Computed values

RhSnS in P21/c, Rh vacancy, in the growth that favours it most by r2SCAN with HSE06 band edges (remark: further charges may be stable) -> energy of formation for net charge +1 with the electron chemical potential at the VBM 2.20 eV, energy of formation for net charge 0 with the electron chemical potential at the VBM 2.46 eV
strontium metavanadate in C2/m, O interstitial, under the most favorable growth conditions for the defect by r2SCAN with HSE06 band edges (remark: The perfect crystal gains by a distortion that a defect or a carrier set off in another calculation, so it is probably unstable at 0 K, and these numbers are for the undistorted form) -> energy of formation for net charge +4 with the electron chemical potential at the VBM -1.78 eV, energy of formation for net charge +3 with the electron chemical potential at the VBM -1.82 eV, energy of formation for net charge +1 with the electron chemical potential at the VBM 0.01 eV, energy of formation for net charge 0 with the electron chemical potential at the VBM 1.56 eV, energy of formation for net charge -1 with the electron chemical potential at the VBM 4.76 eV